Simulation summary

crystal & space group & method & result \\
\hline
In$_3$Al$_2$Sb$_3$As$_2$ & R3m, #160 & GGA-PBEsol & volume of the conventional unit cell (hexagonal axes) 892.7 Å³; number of formula units Z 3 \\
SiO$_2$ & R-3, #148 & r²SCAN & volume of the conventional unit cell (hexagonal axes) 966.6 Å³; number of atoms in the cell 54 \\